With PET-OMAD-S (machine-learned potential), we obtain for silver aluminium sulfide (AgAlS₂) (P3m1, #156) (+0.75% (112̄0) biaxial strain) an energy relative to the unstrained cell of 0.901 meV/atom and a mean in-plane stress, positive in tension of 1.146 GPa.
Calculations on Sr₄HfPbO₈ (P2/m, #10) (+2.25% [001]/[010] shear strain) with DFT-LDA yield an energy relative to the unstrained cell of 1.532 meV/atom and a shear stress of 1.490 GPa.
Calculations on MgHg₃Se₄ (Pc, #7) (uniaxial strain ∥ [001]: +2%) with PET-OMAD-S (machine-learned potential) yield an energy relative to the unstrained cell of 1.327 meV/atom and a uniaxial stress, positive in tension of 0.775 GPa.
Calculations on B₆P₂AsSb₃ (P3m1, #156) (-2.4% (101̄0) biaxial strain) with optPBE-vdW yield an energy relative to the unstrained cell of 17.70 meV/atom and a mean in-plane stress, positive in tension of -7.780 GPa.